Calculated properties

crystal	symmetry	theory	calculated energy gap of the non-polar reference [eV]
BaSr3Sn4O12 (barium strontium tin oxide)	#6	r2SCAN meta-GGA	2.21
CaSc2ZrO6 (calcium scandium zirconium oxide)	#146	r2SCAN meta-GGA	3.73